{"formula": "Ag7 Al3", "sg": "C2/m", "case": "applied [001]–[010] shear of +0.75%", "xc": "PBEsol", "theoretical VBM–CBM gap [eV]": 0.00}
{"formula": "Mg3Al2Se6", "sg": "R-3m", "xc": "HSE06", "theoretical VBM–CBM gap [eV]": 2.13}
{"formula": "F1 K1 O4 S1 Sn1", "sg": "P-1", "xc": "HSE06", "theoretical VBM–CBM gap [eV]": 5.10}
{"formula": "SrBeI4", "sg": "I41/amd", "xc": "r²SCAN+rVV10", "theoretical VBM–CBM gap [eV]": 4.16}
{"formula": "Nb4S6TeSe", "sg": "Pm", "xc": "HSE06+D3(BJ)", "theoretical VBM–CBM gap [eV]": 0.00}
{"formula": "Ce1 Li4 Se8 Y3", "sg": "R-3m", "xc": "HSE06", "theoretical VBM–CBM gap [eV]": 2.41}
{"formula": "Co1 Cu5 Ru2", "sg": "P3m1", "xc": "LDA", "theoretical VBM–CBM gap [eV]": 0.00}
{"formula": "stibnite-type Bi2S3", "case": "geometry from r2SCAN plus rVV10 nonlocal correlation", "xc": "DD-r²SCANH with spin-orbit coupling", "theoretical VBM–CBM gap [eV]": 1.48, "experiment": "band gap 1.3 eV (orthorhombic)"}
{"formula": "Bi1 In1 Te1", "sg": "Pnma", "xc": "r²SCAN+rVV10", "theoretical VBM–CBM gap [eV]": 0.76}
{"formula": "O1 Zn1", "sg": "P3m1", "xc": "HSE06", "theoretical VBM–CBM gap [eV]": 2.45, "experiment": "O1 Zn1 (phase not stated): band gap 3.2 eV (near room temperature)"}
{"formula": "Ti0.062Al0.938N", "sg": "P63mc", "case": "random alloy", "xc": "HSE06", "theoretical VBM–CBM gap [eV]": 1.58}
{"formula": "As3 Ge1 Hf2", "sg": "P-4m2", "xc": "r2SCAN", "theoretical VBM–CBM gap [eV]": 0.00}
{"formula": "Cu3V2O9(O2)", "sg": "C2/m", "xc": "r2SCAN", "theoretical VBM–CBM gap [eV]": 0.12}
{"formula": "Cd1 Y1", "sg": "R-3m", "xc": "r2SCAN", "theoretical VBM–CBM gap [eV]": 0.00}
{"formula": "BaCu2", "sg": "P6/mmm", "xc": "HSEsol", "theoretical VBM–CBM gap [eV]": 0.00}
{"formula": "Ba2 In3 Sn1", "sg": "Cm", "xc": "r2SCAN", "theoretical VBM–CBM gap [eV]": 0.00}
{"formula": "N3 Ta1 Ti2", "sg": "P63mc", "xc": "HSE06", "theoretical VBM–CBM gap [eV]": 0.00}
{"formula": "Co1 Ni4 Sc5(110)", "sg": "P4/mmm", "case": "6.6 Å thick layer", "xc": "PBEsol", "theoretical VBM–CBM gap [eV]": 0.00}
{"formula": "Ba5 Cl1 O15 Re3", "sg": "P63cm", "xc": "HSE06", "theoretical VBM–CBM gap [eV]": 4.12}
{"formula": "α-P4S3", "xc": "vdW-DF-cx", "theoretical VBM–CBM gap [eV]": 2.26}
{"formula": "Tl-2212 (Tl2Ba2CaCu2O8)", "xc": "LDA", "theoretical VBM–CBM gap [eV]": 0.00}
{"formula": "cubanite (CuFe2S3)", "sg": "Pnma", "xc": "HSE06+D3", "remark": "D3 may have made this false", "theoretical VBM–CBM gap [eV]": 1.76}
{"formula": "Hg3 S1 Te3 Zn1", "sg": "R3m", "case": "+1.2% (11-20) biaxial strain", "xc": "r2SCAN", "theoretical VBM–CBM gap [eV]": 0.16}
{"formula": "Ba1 Bi1 Ca2 Pb1 S1 Sb1", "sg": "I4mm", "xc": "PBEsol", "theoretical VBM–CBM gap [eV]": 0.32}